Calculated properties

According to r²SCAN+U+rVV10, NiSc2SbO6 [R3] (remark: the magnetic order is undecided) has a total magnetic moment of 1.0 μB/formula unit.
At the r²SCAN+rVV10 level, CsNaHfF6 [Pnma] shows a total magnetic moment per formula unit of 0.00 μB.
According to DFT (LDA), Sc2Os6C [Fm-3m] has a total magnetic moment of 0.00 μB per formula unit.
At the r²SCAN+U level, Zn3FeO4 [Cm] shows a total spin moment of 0.00 μB/formula unit.